{"compound": "La2Zr2O7", "space_group": "Fd-3m", "method": "r2SCAN, harmonic, at constant volume", "harmonic heat capacity CV at 298 K (r2SCAN) [J/(mol K)]": 222}
{"compound": "Pa2BeB10", "space_group": "Cmmm", "method": "r2SCAN, harmonic, at constant volume", "harmonic heat capacity CV at 298 K (r2SCAN) [J/(mol K)]": 186}
{"compound": "HfCuAsSe", "space_group": "P3m1", "system": "element: Cu", "method": "r2SCAN, harmonic, at constant volume", "harmonic heat capacity CV at 298 K (r2SCAN) [J/(mol K)]": 94.8}
{"compound": "LiO", "space_group": "C2/m", "system": "element: O", "method": "r2SCAN, harmonic, at constant volume", "harmonic heat capacity CV at 298 K (r2SCAN) [k_B per atom]": 2.32, "measured": "Li2O2 (P63/mmc): heat capacity = 70.6 J/(mol K) (298 K)"}